First-principles data

Formula & Space group & Functional & Cell volume V (Z = 1) [Å³] \\
\hline
Mo6SnPb & Pm-3 & r2SCAN & 134.9 \\